Computed values

Sc2CoCu [P4/mmm, tetragonal] was studied in r2SCAN, where its elastic constant (C11) equals 167 GPa, its elastic constant (C12) equals 59.1 GPa, its elastic constant (C13) equals 66.7 GPa, its elastic constant (C33) equals 156 GPa, its elastic constant (C44) equals 53.0 GPa and its elastic constant (C66) equals 54.9 GPa.

C18H12Dy2O14 [P-1] was studied in r2SCAN+rVV10, where its elastic constant (C11) equals 54.3 GPa, its elastic constant (C12) equals 28.9 GPa, its elastic constant (C13) equals 31.5 GPa, its elastic constant (C22) equals 61.7 GPa, its elastic constant (C23) equals 31.2 GPa and its elastic constant (C33) equals 97.1 GPa.

Within r2SCAN+rVV10, (H3O)Al(H5O2)F5·2H2O [Pc, monoclinic] is found to have an elastic constant (C11) of 71.5 GPa, an elastic constant (C12) of 18.4 GPa, an elastic constant (C13) of 17.9 GPa, an elastic constant (C22) of 81.3 GPa, an elastic constant (C23) of 22.1 GPa and an elastic constant (C33) of 62.3 GPa.

Within r2SCAN, Au2P3 [C2/m] is found to have an elastic constant (C46) of 1.6 GPa.

Within r2SCAN, EuPt2 [Fd-3m, cubic] is found to have an elastic constant (C11) of 214 GPa, an elastic constant (C12) of 112 GPa and an elastic constant (C44) of 71.7 GPa.

Sr2MnTiO5 [Ima2, orthorhombic] was studied in r2SCAN+U, where its elastic constant (C11) equals 201 GPa, its elastic constant (C12) equals 103 GPa, its elastic constant (C13) equals 90.7 GPa, its elastic constant (C22) equals 186 GPa, its elastic constant (C23) equals 57.1 GPa and its elastic constant (C33) equals 202 GPa.

Within r2SCAN, La2CuZn2 [C2/m, monoclinic] is found to have an elastic constant (C46) of 2.7 GPa.

FeRh2Ir8 [C2/m] was studied in r2SCAN, where its elastic constant (C46) equals 0.3 GPa.